DFT results

Q: What does PET-OMAD-S (machine-learned potential) give for cubic ordered BeTe0.75S0.25 [P-43m, cubic]?
A: The orientation-averaged linear thermal expansion coefficient αL(300 K) is 8.452 ×10⁻⁶ K⁻¹, the Grüneisen γ(300 K) is 0.961, the molar heat capacity at constant pressure and 300 K is 40.78 J/(mol K) and the entropy at 298.15 K is 48.42 J/(mol K).

Q: What does DFT-PBEsol give for cubic ordered Ta0.75Nb0.25C [Pm-3m, cubic]?
A: The orientation-averaged linear thermal expansion coefficient αL(300 K) is 5.206 ×10⁻⁶ K⁻¹, the Grüneisen γ(300 K) is 1.906, the molar heat capacity at constant pressure and 300 K is 37.18 J/(mol K) and the entropy at 298.15 K is 38.90 J/(mol K).

Task: estimate the DFT-PBEsol result for fcc Ca [Fm-3m].
Answer: orientation-averaged linear thermal expansion coefficient αL(300 K) 20.12 ×10⁻⁶ K⁻¹, Grüneisen γ(300 K) 1.055, molar heat capacity at constant pressure and 300 K 25.60 J/(mol K) and entropy at 298.15 K 42.20 J/(mol K)
Experiment gives it a linear thermal expansion coefficient of 22 10⁻⁶/K (fcc, 298 K), a Grüneisen parameter of 1.1, a heat capacity of 26.27 J/(mol K) (298 K) and a standard entropy of 9.9 cal/(mol K) (α, 298 K).

Q: What does PET-OMAD-S (machine-learned potential) give for rock-salt MgS [Fm-3m]?
A: The orientation-averaged linear thermal expansion coefficient αL(300 K) is 19.33 ×10⁻⁶ K⁻¹, the Grüneisen γ(300 K) is 1.933, the molar heat capacity at constant pressure and 300 K is 46.64 J/(mol K) and the entropy at 298.15 K is 50.96 J/(mol K).
Experimentally, MgS (Fm-3m) has a linear thermal expansion coefficient of 14.6 10⁻⁶/K (cubic), a heat capacity of 45.6 J/(mol K) (298 K) and a standard entropy of 12.03 cal/(mol K) (298 K).